Simulation summary

Cu2MnWTe5 (P3) / r2SCAN+rVV10 / unit cell volume (36 atoms): 914.8 Å³
AuFeP (P-62m) / PET-OMat-S (machine-learned potential) / unit cell volume (Z = 3): 136.8 Å³ / volume per atom: 15.20 Å³
NbNi14Zn (P4/mmm) / r2SCAN / unit cell volume: 176.8 Å³ / number of atoms in the cell: 16
Sn2Cd2SeTe3 (I4/mmm) / r2SCAN / unit cell volume: 461.6 Å³ / number of formula units Z: 2
matlockite-type PbFBr / PET-OMAD-S (machine-learned potential) / unit cell volume: 130.2 Å³ / number of atoms in the cell: 6 / volume per atom: 21.70 Å³
scandium (R-3m) / PET-MAD-S 1.6 (machine-learned potential) / unit cell volume (hexagonal axes): 227.6 Å³ / number of atoms in the cell: 9 / volume per atom: 25.29 Å³
barium tungsten oxide (P21/m) / r2SCAN / unit cell volume: 178.5 Å³ / number of atoms in the cell: 12 / volume per atom: 14.88 Å³
In2Ga2P3As (Pmm2) / LDA / unit cell volume: 182.6 Å³ / number of formula units Z: 1
Ga2SiS (P-4m2) / r2SCAN / unit cell volume (Z = 1): 86.56 Å³ / volume per atom: 21.64 Å³
NiTeO4 (P21/c) / r2SCAN / unit cell volume (12 atoms): 131.3 Å³
MgSn5O6 (P4mm) / rev-vdW-DF2 / unit cell volume: 215.1 Å³ / number of atoms in the cell: 12
Mg2SiAl2 (P2/m) / PET-OMAD-S (machine-learned potential) / unit cell volume: 88.71 Å³ / number of formula units Z: 1 / volume per atom: 17.74 Å³